With DFT (r2SCAN), we obtain for SnPd₁₄Te (P4/mmm, #123) a real part of the dielectric function at 633 nm of -9.2 and an imaginary part of the dielectric constant at a wavelength of 633 nm of 20. Calculations on gray As (R-3m) with r2SCAN+rVV10 yield a real part of the dielectric function at 633 nm of 12 and an imaginary part of the dielectric constant at a wavelength of 633 nm of 23. Calculations on YCu6Zn6 (Immm) with DFT (r2SCAN) yield a real part of the dielectric function at 633 nm of -16 and an imaginary part of the dielectric constant at a wavelength of 633 nm of 13. Calculations on Sn₂RhCa₈ (C2/m, #12) with DFT (r2SCAN) yield a real part of the dielectric function at 633 nm of 1.4 and an imaginary part of the dielectric constant at a wavelength of 633 nm of 17. With DFT (r2SCAN), we obtain for CuAgZn5 (P4/mmm) a real part of the dielectric function at 633 nm of -14 and an imaginary part of the dielectric constant at a wavelength of 633 nm of 7.4. Calculations on Bi₂SnIn (Fm3̄m, #225) with r2SCAN+rVV10 yield a real part of the dielectric function at 633 nm of -26 and an imaginary part of the dielectric constant at a wavelength of 633 nm of 21. Calculations on GaRhZr (P6₃/mmc, #194) with DFT (r2SCAN) yield a real part of the dielectric function at 633 nm of -1.5 and an imaginary part of the dielectric constant at a wavelength of 633 nm of 16. With DFT (r2SCAN), we obtain for YNiZnSi2 (I-4m2) a real part of the dielectric function at 633 nm of -0.53 and an imaginary part of the dielectric constant at a wavelength of 633 nm of 16. With DFT (r2SCAN), we obtain for In₈Au₃Ba₃ (Immm, #71) a real part of the dielectric function at 633 nm of -3.1 and an imaginary part of the dielectric constant at a wavelength of 633 nm of 26. Calculations on Pt12In3Ge (P4/mmm) with DFT (r2SCAN) yield a real part of the dielectric function at 633 nm of 7.3 and an imaginary part of the dielectric constant at a wavelength of 633 nm of 44. Calculations on V₂NbC₂ (R3̄m, #166) with DFT (r2SCAN) yield a real part of the dielectric function at 633 nm of 1.5 and an imaginary part of the dielectric constant at a wavelength of 633 nm of 24. With DFT (r2SCAN), we obtain for Ga₂ZnCa₄ (R3̄m, #166) a real part of the dielectric function at 633 nm of -1.7 and an imaginary part of the dielectric constant at a wavelength of 633 nm of 10. With DFT (r2SCAN), we obtain for In₂MoTi₃ (Cmmm, #65) a real part of the dielectric function at 633 nm of 11 and an imaginary part of the dielectric constant at a wavelength of 633 nm of 28. Calculations on B2 PtHf with DFT (r2SCAN) yield a real part of the dielectric function at 633 nm of -11 and an imaginary part of the dielectric constant at a wavelength of 633 nm of 9.1. With DFT (r2SCAN), we obtain for AlZrMg₂ (P4/mmm, #123) a real part of the dielectric function at 633 nm of 3.4 and an imaginary part of the dielectric constant at a wavelength of 633 nm of 17. Calculations on GaZn₂Rh (P6₃/mmc, #194) with DFT (r2SCAN) yield a real part of the dielectric function at 633 nm of -3.3 and an imaginary part of the dielectric constant at a wavelength of 633 nm of 10. Calculations on W₂Ti (P3̄m1, #164) with DFT (r2SCAN) yield a real part of the dielectric function at 633 nm of -0.11 and an imaginary part of the dielectric constant at a wavelength of 633 nm of 22. With DFT (r2SCAN), we obtain for InAgCu₂ (Fm3̄m, #225) a real part of the dielectric function at 633 nm of -11 and an imaginary part of the dielectric constant at a wavelength of 633 nm of 1.2. With DFT (r2SCAN), we obtain for PtMg₃La (P2₁/m, #11) a real part of the dielectric function at 633 nm of -11 and an imaginary part of the dielectric constant at a wavelength of 633 nm of 18. With DFT (r2SCAN), we obtain for Al₄Au₂La₃ (C2/m, #12) a real part of the dielectric function at 633 nm of -2.5 and an imaginary part of the dielectric constant at a wavelength of 633 nm of 19. With DFT (r2SCAN), we obtain for Hf4TaC5 (R-3m) a real part of the dielectric function at 633 nm of 6.5 and an imaginary part of the dielectric constant at a wavelength of 633 nm of 14. With DFT (r2SCAN), we obtain for ordered NiTe₀.₅Se₀.₅ (Amm2, #38) a real part of the dielectric function at 633 nm of -5.5 and an imaginary part of the dielectric constant at a wavelength of 633 nm of 14. With DFT (r2SCAN), we obtain for Ga₉Zr₂Y (P4/mmm, #123) a real part of the dielectric function at 633 nm of -3.3 and an imaginary part of the dielectric constant at a wavelength of 633 nm of 24. With r2SCAN+rVV10, we obtain for ScTe (Fm3̄m, #225) a real part of the dielectric function at 633 nm of -0.52 and an imaginary part of the dielectric constant at a wavelength of 633 nm of 2.6. Calculations on NiCsS (C2/m, #12) with r2SCAN+rVV10 yield a real part of the dielectric function at 633 nm of 4.2 and an imaginary part of the dielectric constant at a wavelength of 633 nm of 1.0. Calculations on AlMg₅Sc₆ (Cmmm, #65) with DFT (r2SCAN) yield a real part of the dielectric function at 633 nm of -4.8 and an imaginary part of the dielectric constant at a wavelength of 633 nm of 19. Calculations on Nb4MoRu3 (Pmmm) with DFT (r2SCAN) yield a real part of the dielectric function at 633 nm of 12 and an imaginary part of the dielectric constant at a wavelength of 633 nm of 41. With DFT (r2SCAN), we obtain for Ga₃ZnCu₄Ca₂ (P4̄m2, #115) a real part of the dielectric function at 633 nm of -14 and an imaginary part of the dielectric constant at a wavelength of 633 nm of 13. With DFT (r2SCAN), we obtain for κ-Mo₄Zr₉P a real part of the dielectric function at 633 nm of 1.9 and an imaginary part of the dielectric constant at a wavelength of 633 nm of 29. With DFT (r2SCAN), we obtain for AlZnAg₂S₄ (I4̄, #82) a real part of the dielectric function at 633 nm of 3.2 and an imaginary part of the dielectric constant at a wavelength of 633 nm of 1.2. Calculations on Au4GaGe (P4/mmm) with DFT (r2SCAN) yield a real part of the dielectric function at 633 nm of -18 and an imaginary part of the dielectric constant at a wavelength of 633 nm of 7.2. Calculations on Rh₆Y₂Si (Fm3̄m, #225) with DFT (r2SCAN) yield a real part of the dielectric function at 633 nm of 8.5 and an imaginary part of the dielectric constant at a wavelength of 633 nm of 30.